Calculated properties

SCAN0 gives Ga6P3As2Sb (P3m1, #156) a calculated E_g of 1.13 eV.
r²SCAN+rVV10 gives Ir3PtAl4 (R-3m, #166) a calculated E_g of 0.00 eV.